GGA-PBEsol run on Ag2CdSiTe4 (I-42m) (remark: doubtful: it relaxed to a cell whose proportions differ from the given one's by over 8%) finished: volume of the unit cell = 488.8 Å³, number of atoms in the cell = 16
r²SCAN run on Fe26Pt3 (R3m) finished: volume of the unit cell (hexagonal axes) = 1084 Å³, number of formula units Z = 3, volume per atom = 12.46 Å³